Calculated properties

Tl4HClBr2 (space group P2/m), at the lattice parameters of Cs4HClBr2 by hybrid DFT (HSE06) (remark: doubtful) -> harmonic mean of the directional hole effective masses 1.053 m_e